First-principles data

AuSiAs (space group C2), at 600 K / r2SCAN meta-GGA / a-axis lattice thermal conductivity 8.9 W/(m K) / κL along b 13 W/(m K) / lattice thermal conductivity along the c axis 14 W/(m K)
NaMnSn₂Cl₈ (space group P2/m) / r²SCAN+U+rVV10 / EFG Vzz (Na) -0.37 ×10²¹ V/m² / EFG asymmetry (Na) 0.40 / modulus of the sodium nuclear quadrupole coupling e²Qq/h 0.932 MHz / highest Na NQR frequency 0.478 MHz / EFG Vzz (Mn) 1.06 ×10²¹ V/m² / EFG asymmetry (Mn) 0.58
La2NiO4 (space group P42/ncm) / r²SCAN+U / effective hole mass parallel to the ab plane 0.75 mₑ
Li₄Fe₃Cr₃Nb₂O₁₆ (space group Cm) / r²SCAN+U / 3d orbital population per Fe atom (occupied states) 5.7 / normalized first moment of the occupied Fe 3d projected density of states about the VBM -6.33 eV / 3d orbital population per Cr atom (occupied states) 4.1 / normalized first moment of the occupied Cr 3d projected density of states about the VBM -2.42 eV / 4d orbital population per Nb atom (occupied states) 2.5 / normalized first moment of the occupied Nb 4d projected density of states about the VBM -5.00 eV